| Formula | Functional | Result |
|---|---|---|
| Si$_{3}$Ge (112) (P$\bar{4}$m2) [diamond structure (110)] on a CuCl (110) (F$\bar{4}$3m) substrate | r2SCAN+rVV10 | W$_{sep}$ 1.25 J m⁻²; shortest interatomic distance across the interface 2.20 angstrom |
| GaAs (110) (F$\bar{4}$3m) on a HfO$_{2}$ (110) (Fm$\bar{3}$m) substrate | r2SCAN+rVV10 | W$_{sep}$ 0.773 J m⁻²; shortest interatomic distance across the interface 1.85 angstrom; interface dipole (ID) 1.80 eV |
| Im-3m Na(110) on P4/mmm FePt(101) | r2SCAN+rVV10 | W$_{sep}$ 1.54 J m⁻²; shortest interatomic distance across the interface 2.85 angstrom; interfacial contact potential -1.95 eV |
| FeP$_{2}$ (010) (Pnnm) on a ZrO$_{2}$ (110) (Fm$\bar{3}$m) substrate | r2SCAN+rVV10 | W$_{sep}$ 1.25 J m⁻²; shortest interatomic distance across the interface 1.61 angstrom; interface dipole (ID) 2.51 eV |